r²SCAN gives LuMn2O6 (No. 162) a N(E) within ~0.2 eV of E_F of 0.484 states/eV per atom, a spin polarization near E_F of 100 %, a Voigt–Reuss–Hill shear modulus of 79.65 GPa, a VRH Young's modulus of 208.3 GPa, an elastic constant C11 of 319.9 GPa and an elastic constant C12 of 151.1 GPa.